First-principles data

## dimercury diiodide (I4/mmm, no. 139)
PET-OMAD-S+D3(BJ) (machine-learned potential) results
cell volume: 268.3 Å³
number of atoms in the cell: 8
volume per atom: 33.53 Å³

## Mn3B2HfO8 (Pmc21, no. 26)
PBE+U results
unit cell volume (28 atoms): 315.3 Å³